When L10 PdFe is calculated with r²SCAN, the conventional cell volume is 27.38 Å³ and the number of formula units Z is 1.
When FeHf15N8 in Imm2 is calculated with r²SCAN, the conventional cell volume is 725.3 Å³ and the number of formula units Z is 2.